{"compound": "monoclinic Sn4STe3", "space_group": "Pm", "method": "PBEsol", "conventional cell volume [Å³]": 236.6, "number of atoms in the cell": 8}
{"compound": "CrWCl6", "space_group": "R-3", "method": "PBEsol", "remark": "not the ground state", "unit cell volume (hexagonal axes, 24 atoms) [Å³]": 494.4}
{"compound": "cubic Ba2BiTaO6", "method": "PBE", "volume of the unit cell [Å³]": 654.4, "number of formula units Z": 4}
{"compound": "rock-salt KBr", "space_group": "Fm-3m", "method": "PBE+D3(BJ)", "volume of the conventional unit cell (8 atoms) [Å³]": 282.8, "volume per atom [Å³]": 35.36}
{"compound": "monoclinic Sr2Hf2Pb2As", "space_group": "Cc", "method": "PBE", "conventional cell volume [Å³]": 810.2, "number of formula units Z": 4}
{"compound": "hexagonal HfZnGa", "space_group": "P63/mmc", "method": "PET-OMat-S (machine-learned potential)", "cell volume (Z = 2) [Å³]": 102.0}
{"compound": "hexagonal Zr2TiN", "space_group": "P63/mmc", "method": "r2SCAN+D3(BJ)-ATM", "unit cell volume [Å³]": 133.1, "number of atoms in the cell": 8}
{"compound": "Sr2NiWO6", "space_group": "I4/m", "method": "PBEsol+U", "remark": "not the ground state", "volume of the unit cell (Z = 2) [Å³]": 244.5}
{"compound": "alpha-titanium", "method": "MACE-MPA-0 (machine-learned potential)", "volume of the unit cell (2 atoms) [Å³]": 34.55}
{"compound": "iridium (Ir)", "method": "r2SCAN", "volume of the unit cell [Å³]": 56.80, "number of atoms in the cell": 4}
{"compound": "hexagonal Zr3Mn3GaSn4", "space_group": "P63/mmc", "method": "r2SCAN", "volume of the unit cell (Z = 2) [Å³]": 428.3}
{"compound": "V8C7", "space_group": "P4332", "method": "PBEsol", "cell volume V [Å³]": 559.8, "number of formula units Z": 4}
{"compound": "NbI3Br", "space_group": "C2/m", "method": "HSE06+D3", "unit cell volume [Å³]": 716.7, "number of formula units Z": 4}
{"compound": "tetragonal ZrPd5Ag2", "space_group": "I4/mmm", "method": "PBEsol", "unit-cell volume [Å³]": 250.1, "number of atoms in the cell": 16}
{"compound": "Cs2ZnSn3Se8", "space_group": "P212121", "method": "AM05", "remark": "it relaxed far from the starting structure", "volume of the conventional unit cell (Z = 4) [Å³]": 2007}
{"compound": "rhombohedral Cd2Mg2S3Se", "space_group": "R3m", "method": "LDA", "unit cell volume (hexagonal axes) [Å³]": 572.4, "number of atoms in the cell": 24}
{"compound": "Sr2SnTiO6", "space_group": "P4/mmm", "method": "r2SCAN", "conventional cell volume [Å³]": 127.2, "number of formula units Z": 1}
{"compound": "tetragonal KBaMgF5", "space_group": "P4/nmm", "method": "r2SCAN+rVV10", "volume of the conventional unit cell [Å³]": 232.6, "number of atoms in the cell": 16}
{"compound": "monoclinic In5S7", "space_group": "C2/m", "method": "r2SCAN", "volume of the unit cell (Z = 2) [Å³]": 548.2}
{"compound": "Mg2La2Sb2O", "space_group": "I4/mmm", "method": "r2SCAN+D3(BJ)-ATM", "cell volume V (Z = 2) [Å³]": 324.2}
{"compound": "monoclinic Ag2CdSiS3Te", "space_group": "Cm", "method": "PET-MAD-S 1.6 (machine-learned potential)", "volume of the unit cell [Å³]": 385.1, "number of formula units Z": 2, "volume per atom [Å³]": 24.07}
{"compound": "monoclinic SiGe5Sb8", "space_group": "Cc", "method": "PBEsol", "unit cell volume (56 atoms) [Å³]": 1681}
{"compound": "B1 barium monoxide", "method": "LDA", "unit cell volume [Å³]": 162.6, "number of atoms in the cell": 8, "volume per atom [Å³]": 20.32}
{"compound": "monoclinic Bi2RhS4Cl", "space_group": "C2/m", "method": "r2SCAN+rVV10", "conventional cell volume (16 atoms) [Å³]": 354.2, "volume per atom [Å³]": 22.14}